Calculated properties

PBEsol gives SrCaHf2O6 (#44) a cell volume V of 262.4 Å³ and a number of formula units Z of 2.